We ran HSE06 on HfW2SiC4 (P3m1) and found that its formation enthalpy is 0.28 eV/atom. We ran r2SCAN on TiSi2-type titanium digermanide (ISPIN = 1) and found that its formation enthalpy is -0.39 eV/atom. We ran r2SCAN on ZrCu9In2 intermetallic (R-3m) and found that its formation enthalpy is -0.08 eV/atom. We ran r2SCAN+rVV10 on As3SbSe2Y6 (C2/m) and found that its formation enthalpy is -1.88 eV/atom. We ran HSE06 on SnSi2Ge (Cm) and found that its formation enthalpy is 0.10 eV/atom. When CaIrZn intermetallic (Imma) is calculated with r2SCAN, the formation enthalpy is -0.48 eV/atom. We ran r2SCAN on SrAg2In intermetallic (F-43m) and found that its formation enthalpy is -0.12 eV/atom. When FeRhS4 (iron rhodium sulfide) (P21/c) is calculated with r2SCAN, the formation enthalpy is -0.48 eV/atom.